DFT results

HSE06 gives ScNiGa (Imma) a cell volume V of 182.0 Å³, a number of formula units Z of 4 and a volume per atom of 15.17 Å³.
revPBE predicts that In2PAs (P-4m2) has a unit cell volume of 113.7 Å³, a number of formula units Z of 1 and a volume per atom of 28.43 Å³.